First-principles data

* Cu2InS4Sn (I-42m): r²SCAN interband ε2 (3 eV) 3.6, interband ε2 (5 eV) 6.0
* MgS4Ta2 (Imm2), at 600 kelvin: r²SCAN median free path (heat carriers) 30 nm, median speed (heat carriers) 3.1 km/s, median lifetime (heat carriers) 9.9 ps
* InIrMgZr (F-43m), missing In atom: r²SCAN with HSE06 band edges transition level above valence band (0/-1) 0.01 eV, transition level below conduction band (0/-1) 1.10 eV, transition level above valence band (-1/-2) 0.03 eV, transition level below conduction band (-1/-2) 1.07 eV, transition level above valence band (-2/-3) 0.07 eV, transition level below conduction band (-2/-3) 1.04 eV
* Ag4P2S7 (C2/c): r²SCAN computed least direct gap slope with log volume 0.27 eV, hydrostatic bulk modulus 33.1 GPa
* CrF5Mn (C2/c), Al dopant on a Mn site, site fraction 1/4: HSE06 substitution energy -1.17 eV
* In3Ir2Nb3 (P-62m): r²SCAN colour CIELAB (L*) 78, colour CIELAB (a*) -2, colour CIELAB (b*) 2, colour CIELAB (C*) 3
* SiTe (silicon monotelluride) (Cmc21): r²SCAN + SOC (remark: The undoped crystal's own electrons and holes change the coefficient by 10 μV/K or more up to 10¹⁸ per cm³ at 600 K and up to 10¹⁹ at 900 K, and the second set's often at heavier doping and lower temperature too. Those values, of which some even have their sign reversed, hang on the gap, and on giving electrons and holes the same relaxation time. r2SCAN usually makes a gap too narrow. HSE06 gives these bands a gap of 0.91 eV) undoped conductivity over relaxation time (a, 300 K) 1.4e-05 ×10¹⁸ per Ω m s, undoped conductivity over relaxation time (a, 600 K) 0.017 ×10¹⁸ per Ω m s, undoped conductivity over relaxation time (a, 900 K) 0.22 ×10¹⁸ per Ω m s, undoped conductivity over relaxation time (b, 300 K) 1.8e-05 ×10¹⁸ per Ω m s, undoped conductivity over relaxation time (b, 600 K) 0.018 ×10¹⁸ per Ω m s, undoped conductivity over relaxation time (b, 900 K) 0.22 ×10¹⁸ per Ω m s
* Nb4Pd (C2/m): r²SCAN electrons per atom (filled shells, Nb 4d) 4.2, band centre from the Fermi level (filled shells, Nb 4d) -1.96 eV, electrons per atom (filled shells, Pd 4d) 9.1, band centre from the Fermi level (filled shells, Pd 4d) -3.64 eV